DFT results

At the TM level, orthorhombic Pd₃PtS₄ [No. 69] shows an energy of mixing from PtS and PdS in the P42/mmc structure of -0.921 meV/atom.
At the r²SCAN+rVV10 level, rhombohedral Ba₂GaRh₂ [No. 166] (remark: elastically unstable) shows a density of 5.88 g/cm³.
According to hybrid DFT (HSE06), monoclinic AsF₆FeK [No. 5] has a sizes of the largest moments within atomic spheres (Fe) of 3.37 μB.
At the DFT (r2SCAN) level, a (001)-oriented monoclinic ClF₂NaSn surface [No. 11] (thickness t = 7.7 Å) shows a surface electron affinity of 2.3 eV.
At the r²SCAN+rVV10 level, tetragonal Cl₄Cs₂I₂Pt [No. 139] shows an electron density of states mass of 0.37 m_e, an effective density of conduction states at 300 K of 5.6e+18 per cm³, a distance to the next conduction band of 1.71 eV, a hole mass of 0.097 m_e, a hole density of states mass of 2.0 m_e and an effective density of valence states at 300 K of 7.2e+19 per cm³.
At the DFT (r2SCAN) level, CdCN2 [I-42d] (on the lattice of ZnCN2) (remark: doubtful: a control may not isolate what it is meant to, or may not be quite as described) shows a mean electronic relative permittivity of 4.005.
At the DFT (r2SCAN) level, orthorhombic AuNiY₂ [No. 38] shows a net magnetic moment of 0.0 μB per atom.
At the r²SCAN+rVV10 level, neptunium-237 Mössbauer spectra of monoclinic Ac₂NpRb₂S₆ [No. 12] shows an isomer shift against NpAl2 (Np) of -3 mm/s.